Computed values

* Re(0001) on a SrF2(110) (fluorite type) substrate: r2SCAN+rVV10 (remark: this method failed a lab check: a work of adhesion's change between two substrates) work of separation 0.51 J/m², work of adhesion (at most twice the metal's surface energy) 0.51 J/m², contact angle 147 degrees
* LaNi2(110) deposited on TiSi(110): r2SCAN+rVV10 work of separation 3.49 J/m², shortest distance across 2.30 Å, contact potential -1.43 eV